{"formula": "TiVO3", "sg": "R3c, rhombohedral", "xc": "r2SCAN+U", "splitting between the top valence band and the next same-spin band [eV]": 0.29}
{"formula": "ordered Zn0.5Hg0.5Te", "sg": "P3m1, trigonal", "case": "biaxially strained by -1.5% in the (11-20) plane", "xc": "SevenNet-l3i5 (machine-learned potential)", "softest optical mode frequency at q = 0 (negative if unstable) [cm-1]": 17.50}
{"formula": "La4Ge3", "sg": "I-43d, cubic", "case": "n-type carriers", "xc": "HSE06 + spin-orbit coupling", "highest power factor normalised by the relaxation time at 600 K with a Seebeck coefficient of magnitude no less than 100 microvolts per K [×10¹⁰ W/(m K² s)]": 23}
{"formula": "BaSnZnSb2", "sg": "Cmc21", "case": "at 3 GPa", "xc": "BEEF-vdW", "atomic volume [A^3/atom]": 29.9}
{"formula": "ordered VTe1.5Se0.5", "sg": "C2/m, monoclinic", "xc": "r2SCAN+rVV10", "total magnetic moment per atom [Bohr magnetons per atom]": 0.45}
{"formula": "K2CdBr4", "sg": "P21, monoclinic", "xc": "r2SCAN+rVV10", "average Bader charge of K [e]": 0.85, "average Bader charge of Cd [e]": 0.99, "average Bader charge of Br [e]": -0.67}
{"formula": "FeSeO", "sg": "P21/c", "case": "-2.4% biaxial strain in the (100) plane", "xc": "DFT-r2SCAN", "atomic volume [A^3/atom]": 11.5}
{"formula": "Fm-3m ZrO2(110) on P-3m1 SrMg2As2(10-11)", "xc": "r2SCAN+rVV10", "work of separation [J/m^2]": 0.951, "shortest interatomic distance across the interface [angstrom]": 1.95, "interface dipole potential [eV]": -0.258}